Task: estimate the DFT (r2SCAN) result for BaZnO$_2$ in P3$_1$21, no. 152 (remark: without LO-TO splitting).
Answer: highest-frequency Γ mode without LO–TO splitting 628 cm^-1

Task: estimate the hybrid DFT (HSE06) result for the (211) face of Mg$_2$ZnN$_2$ in I4/mmm, no. 139 (terminated by Mg over N, from the bulk band edges).
Answer: surface ionization potential (IP) 4.5 eV

Q: What does r2SCAN+U give for Cs$_3$SrMn$_2$F$_9$ in P$\bar{3}$m1, no. 164?
A: The energy above the convex hull is 11 meV per atom and the calculated density is 4.78 g/cm³.

Task: estimate the PBEsol+SOC result for HfTe$_3$ in P2$_1$/m, no. 11.
Answer: median phonon energy weighted by contribution to the resistivity at 77 K 10 meV

Task: estimate the r2SCAN+rVV10 and r2SCAN result for Ba$_6$Hf$_5$S$_{16}$ in I4/mmm, no. 139.
Answer: mean LO phonon frequency ω$_{LO}$ 34 meV

Q: What does r2SCAN and r2SCAN+rVV10 give for Cu$_3$NbTe$_2$Se$_2$ in Cmm2, no. 35?
A: The ε$_s$ is 9.

Q: What does DFT (r2SCAN) give for ordered Zr$_{0.2}$Ti$_{0.8}$C in R$\bar{3}$m, no. 166?
A: The shear modulus μ is 182 GPa and the Young's modulus of elasticity is 440 GPa.

Q: What does DFT (r2SCAN) give for HoNiGe$_3$ in Cmmm, no. 65?
A: The principal EFG component V$_{zz}$ at the Ni site is -3.37 ×10²¹ V/m², the η$_Q$(Ni) is 0.12, the abs(C$_Q$) for Ni is 13.2 MHz and the frequency of the uppermost Ni NQR line is 6.61 MHz.